First-principles data

Task: estimate the PET-MAD-S 1.6 (machine-learned potential) result for WMoCSi (P3m1).
Answer: conventional cell volume (Z = 1) 49.97 Å³

Q: What does PET-OMat-S (machine-learned potential) give for YScAl₂N₄ (P4mm)?
A: The cell volume V is 89.70 Å³ and the number of formula units Z is 1.

Task: estimate the HSE06 result for CaIn₄Sb₂ (C2/m).
Answer: volume of the conventional unit cell (14 atoms) 385.6 Å³

Q: What does MACE-MPA-0 (machine-learned potential) give for Ti₄Ge₃O (Cmmm) (remark: doubtful: it relaxed to a cell whose proportions differ from the given one's by over 8%)?
A: The unit cell volume (16 atoms) is 248.6 Å³ and the volume per atom is 15.54 Å³.

Task: estimate the PBE+D3(BJ) result for ReSeTe (P-6m2).
Answer: unit cell volume 129.8 Å³ and number of formula units Z 2

Q: What does LDA give for Ge₃C (Imm2)?
A: The unit cell volume is 262.4 Å³ and the number of formula units Z is 4.

Task: estimate the r2SCAN result for Mg₂MnWO₆ (P1̄).
Answer: unit cell volume 223.8 Å³, number of atoms in the cell 20 and volume per atom 11.19 Å³

Task: estimate the CHGNet 0.3.0 (machine-learned potential) result for NiGaSi₂O₆ (R3).
Answer: cell volume (hexagonal axes) 264.4 Å³ and number of formula units Z 3

Q: What does r2SCAN+rVV10 give for Ca₃PbS₄ (R3̄m)?
A: The unit cell volume (hexagonal axes) is 569.5 Å³, the number of formula units Z is 3 and the volume per atom is 23.73 Å³.

Task: estimate the optB86b-vdW result for Nb₃W (Pm3̄n).
Answer: cell volume V 141.9 Å³, number of atoms in the cell 8 and volume per atom 17.73 Å³

Q: What does r2SCAN give for LaCuSeSO₈ (P3m1)?
A: The unit-cell volume (12 atoms) is 170.4 Å³.

Q: What does PBEsol give for Ni₂In₃ (P3̄m1)?
A: The volume of the unit cell (5 atoms) is 86.61 Å³.

Q: What does PET-OMat-S (machine-learned potential) give for CoNi₄Cu₃ (Cmm2)?
A: The unit cell volume is 177.8 Å³ and the number of formula units Z is 2.

Q: What does MACE-MPA-0 (machine-learned potential) give for geikielite (magnesium titanate)?
A: The unit-cell volume (hexagonal axes, 30 atoms) is 319.1 Å³.

Q: What does PET-OMAD-S (machine-learned potential) give for HfTa5C6 (P-3m1)?
A: The cell volume (12 atoms) is 133.5 Å³ and the volume per atom is 11.12 Å³.

Task: estimate the r2SCAN result for Mg₃Sc₄Rh (P4/mmm).
Answer: volume of the conventional unit cell 173.6 Å³, number of atoms in the cell 8 and volume per atom 21.70 Å³

Q: What does r2SCAN give for ordered Cs₀.₅K₀.₅CrTe₂ (R3̄m)?
A: The volume of the unit cell (hexagonal axes, 24 atoms) is 750.2 Å³ and the volume per atom is 31.26 Å³.

Task: estimate the r2SCAN+rVV10 result for Rb₂GdThO₃N (Pm).
Answer: unit-cell volume (Z = 1) 149.5 Å³ and volume per atom 18.69 Å³

Q: What does r2SCAN+SOC give for Nb₃W₂ (R3̄m)?
A: The volume of the unit cell (hexagonal axes, Z = 3) is 255.8 Å³.

Q: What does vdW-DF2 give for Nb2C (Pnma)?
A: The unit cell volume is 178.6 Å³, the number of atoms in the cell is 12 and the volume per atom is 14.88 Å³.

Q: What does LDA give for CoSe2 (P-3m1)?
A: The conventional cell volume is 49.63 Å³ and the number of atoms in the cell is 3.

Task: estimate the PET-OMAD-S (machine-learned potential) result for W₈Sn (I4/mmm).
Answer: cell volume V (18 atoms) 290.2 Å³

Q: What does MACE-MPA-0 (machine-learned potential) give for paraelectric lithium tantalate?
A: The conventional cell volume (hexagonal axes, Z = 6) is 328.5 Å³ and the volume per atom is 10.95 Å³.

Task: estimate the PBEsol result for Hf₄MnRh₃ (P4/mmm).
Answer: volume of the unit cell 131.4 Å³, number of atoms in the cell 8 and volume per atom 16.42 Å³